Simulation summary

formula & symmetry & system & functional & remark & result \\
\hline
C4H8ClF2NO2 & P21/c & - & r2SCAN+rVV10 & - & m_e* (DOS) 4.9 m_e; 300 K effective density of conduction-band states N_C 2.8e+20 per cm³; energy difference between the first and second conduction bands 0.00 eV; m_h 37 m_e; valence band DOS mass 20 m_e; N_v at 300 K 2.3e+21 per cm³ \\
O9 Sr4 Ta2 & Pbcn & - & r2SCAN & - & splitting of the top two valence bands 0.00 eV \\
La1 O6 Y3 & Ia-3 & 3d5/2 core orbital of lanthanum & HSE06 & - & core-level binding energy referenced to the VBM 826.30 eV \\
Sr2C3 & Fdd2 & - & r2SCAN + SOC & The undoped crystal's own electrons and holes change the coefficient by 10 μV/K or more up to 10¹⁸ per cm³ at 900 K, and the second set's often at heavier doping and lower temperature too. Those values hang on the gap, and on giving electrons and holes the same relaxation time. r2SCAN usually makes a gap too narrow. HSE06 gives these bands a gap of 1.70 eV & electrical conductivity per relaxation time σ/τ of the undoped material at 900 K 0.0035 ×10¹⁸ per Ω m s \\
Cs1 O4 Rb1 Sb2 & C2 & - & r2SCAN & - & calculated smallest direct band-gap energy E_g,dir 2.75 eV; bandgap calculated with spin–orbit coupling (SOC) 2.72 eV \\
Al1 F6 Li1 Pd1 & P-31c & - & HSE06 & - & calculated E_g 4.51 eV \\
Au1 O6 V2 & C2/c & - & r2SCAN+U shifted to the HSE06 gap & - & refractive index at 589 nm normal to the bc plane 0.15; refractive index n_c at 589 nm 2.29; real part of the refractive index for E ∥ b at 589 nm 2.38 \\
BaSrMgSi2O7 & P21 & - & r2SCAN & - & m_e* along b 0.45 m_e; electron effective mass along a direction 5° from the reciprocal axis c* 0.46 m_e; electron effective mass at 5° from the a axis 0.51 m_e \\